Computed values

Formula & Symmetry & System & Method & Remark & Result \\
\hline
HfAgAu6 & C2/m & - & r2SCAN & - & Re(ε) at 633 nm -2.5; Im(ε) at 633 nm 18 \\
Cs$_3$In$_3$P$_4$O$_{16}$ & No. 15 & - & r2SCAN & - & phosphorus 3p occupation number per atom 1.1; band center ε_3p − E$_{VBM}$ of occupied P states -4.75 eV; oxygen 2p occupation number per atom 5.0; band center ε_2p − E$_{VBM}$ of occupied O states -2.51 eV \\
Pm-3m RuAl(100) on Pm-3m CsPbCl3(100), fit 3 & - & - & r2SCAN+rVV10 & this method failed a lab check: work of separation & ideal work of separation 1.46 J m⁻² \\
CdSr$_4$O$_5$ & No. 139 & - & MGGAC & doubtful & harmonic average of the effective mass of holes over crystal directions 2.498 m_e \\
WDy$_2$O$_6$ & No. 15 & - & r2SCAN & 4f levels left out & calculated electronic band gap 2.95 eV \\
AlLa$_5$Ge$_2$ & No. 140 & - & r2SCAN & - & ρ$_{calc}$ 5.99 g/cm^3 \\
α-quartz silicon(IV) oxide & - & (Cu$_\text{i}$ + S$_\text{O}$) complex & HSE06 & the host may rearrange around S_O–Cu_i(-1) & metastable (0/-) acceptor level above the valence band 5.25 eV; metastable (0/-) acceptor level below the conduction band 2.54 eV \\
Rh3Cu2In & P4/mmm & - & r2SCAN & - & volume per atom 14.0 Å³/atom \\
Au2AgAl & I4/mmm & - & r2SCAN & - & ω$_p$ 8.89 eV; root-mean-square Fermi velocity 14.2 ×10⁵ m/s; ρλ 8.86 ×10⁻¹⁶ Ω m²; smallest principal plasma frequency 8.85 eV; ω$_p$,max 8.97 eV; ρλ product along the best axis 8.66 ×10⁻¹⁶ Ω m² \\
NaHg2Cl5 & P1 & - & r2SCAN+rVV10 & - & effective mass of electrons 0.57 m_e \\
In$_5$PdTi$_4$ & No. 123 & - & r2SCAN & - & nearest-neighbour bond length d(Pd–In) 2.83 angstrom; nearest-neighbour bond length d(Ti–In) 2.97 angstrom \\
NiMgEuH$_4$ & No. 198 & - & r2SCAN+SOC & - & orbital moment per Eu atom (M ∥ a) -0.056 μB; orbital moment per Ni atom (M ∥ a) 0.002 μB \\
trigonal Y$_6$MnSi$_2$S$_{14}$ & P3 & - & r2SCAN & - & net spin moment 0.00 μ_B/atom \\
Au$_7$Ag$_2$ & No. 162 & - & r2SCAN & - & K$_0$ 143 GPa \\
Ag$_2$La$_2$O$_2$TeSe & No. 99 & - & r2SCAN+SOC & - & Seebeck coefficient S (undoped, DOS scattering, 900 K) -664 μV/K \\
Na2CaNpSe4 & P2/m & - & r2SCAN+rVV10 shifted to the HSE06 gap & - & calculated onset energy in excess of the band gap E$_g$ 0.38 eV; direct absorption edge (α = 10 μm⁻¹) 2.93 eV; linear absorption coefficient (direct transitions, 589 nm) 0.00 per μm; limiting efficiency of a 0.5-micrometre-thick solar cell based on the direct absorption spectrum 12.5 % \\
Bi$_2$AgSbO$_6$ & No. 146 & - & r2SCAN shifted to the HSE06 gap+SOC & - & direct absorption edge (α = 1 μm⁻¹) 3.39 eV; calculated onset energy in excess of the band gap E$_g$ 0.09 eV; direct absorption edge (α = 10 μm⁻¹) 3.50 eV; linear absorption coefficient (direct transitions, 589 nm) 0.00 per μm; limiting efficiency of a 0.5-micrometre-thick solar cell based on the direct absorption spectrum 1.7 % \\
BaNi$_2$P$_2$O$_8$(01$\bar{1}$2) surface & No. 148 & O termination above Ni & r2SCAN+U & - & surface energy σ 0.78 J m⁻² \\
AuSnAs & C2 & - & HSE06+SOC & - & thermopower S (undoped, T = 300 K) -59 μV/K; thermopower S (undoped, T = 600 K) -48 μV/K; thermopower S (undoped, T = 900 K) -32 μV/K \\
Zr$_5$C$_3$S$_2$ & No. 166 & - & r2SCAN & - & formation energy per atom -1.45 eV/atom \\
Mg$_2$AsN$_3$ & No. 36 & - & r2SCAN+rVV10 & - & net spin moment 0.00 μ_B/atom \\
ZrSrP$_2$ & No. 166 & - & r2SCAN & - & interband imaginary permittivity ε″ at 0.5 eV 0.60; interband imaginary permittivity ε″ at 0.75 eV 1.2; interband imaginary permittivity ε″ at 1 eV 10; interband imaginary permittivity ε″ at 1.25 eV 20; interband imaginary permittivity ε″ at 1.5 eV 19; interband imaginary permittivity ε″ at 2 eV 13 \\
Pb2NiUS5 & Cmc21 & - & r2SCAN & - & calculated electronic band gap 0.00 eV \\
In$_4$Pt$_2$LaCa & No. 38 & - & r2SCAN & - & magnitude of the La quadrupole coupling constant 61.7 MHz; max. NQR freq. (La) 13.1 MHz \\
Ca2NCl & R-3m & - & HSE06 & - & calculated E$_g$ (direct) 3.51 eV; calculated band gap including spin-orbit coupling 3.51 eV \\
népouite (1:1 nickel phyllosilicate) & No. 157 & - & r2SCAN & the magnetic order is undecided & net spin moment 0.33 μ_B/atom \\
ZnIn$_2$Te$_2$ & No. 11 & - & PET-OMAD-S (machine-learned potential) & - & modulus of rigidity (Hill average) 13.73 GPa; E$_{VRH}$ 37.00 GPa; Poisson's ratio from the Hill-averaged bulk and shear moduli 0.347; longitudinal acoustic velocity (polycrystalline average) 2.990 km s⁻¹; shear sound speed (polycrystalline) 1.447 km s⁻¹; Debye temperature Θ$_D$ from the average sound velocity 159.7 K \\
Ga$_2$In$_2$S$_3$Se$_3$ & No. 146 & S$_\text{Se}^{0}$, relative to the pure elements, supercell of 40 atoms & r2SCAN & - & defect formation energy -0.27 eV \\
VNaRb$_2$Br$_6$ & No. 225 & - & r2SCAN+U+rVV10 & - & net spin moment 0.20 μ_B/atom \\
Al$_2$Au$_2$Tb & No. 129 & - & r2SCAN & - & root-mean-square Fermi velocity 0.75 ×10⁶ m/s; Allen–Dynes logarithmically averaged phonon energy 11 meV; coupling-weighted RMS phonon energy 17 meV; EPC constant λ × second moment of the phonon energy ⟨ω²⟩ 130 meV²; λ-weighted median phonon energy 9.3 meV; maximum phonon energy 44 meV \\
In$_3$Y$_9$O$_2$ & No. 164 & - & r2SCAN & - & shear modulus 42 GPa; Young's modulus (Y) 105 GPa \\
α-trizinc divanadate & - & Co$_\text{V}$, 1 out of 4 & PBEsol+U & - & net spin magnetic moment per cell 4 μB; largest single-site spin moment (m$_{max}$) 2.662 μB \\